Calculated properties

formula & space group & method & remark & result \\
\hline
Re₂WRb₄O₁₂ & C2, no. 5 & DFT (r2SCAN) & - & net moment per formula unit 0.00 μB \\
SmCo2Si2 & I4/mmm & DFT-PBEsol & other calculations of this phase find no net moment & total spin moment 5.69 μB/formula unit \\
SbSeO₃F₃ & C2/m, no. 12 & vdW-DF-cx & - & magnetic moment 0.00 μB per formula unit \\
HfMn & Pm-3m & DFT (r2SCAN) & - & net magnetic moment 2.4 μB/formula unit \\